DFT results

Crystal; Symmetry; System; Functional; Calculated min. direct gap [eV]
BaSrZr2O6; P4/mmm, No. 123; +0.8% uniaxial strain parallel to [001]; GGA-PBEsol; 3.245
MgCdSn2O6; R3, No. 146; -; GGA-PBEsol; 1.810